Calculations on Sb2S3 in P21/c, #14 with r²SCAN+rVV10 yield a highest directional κL at room temperature (r2SCAN+vdW) of 3.1 W/mK.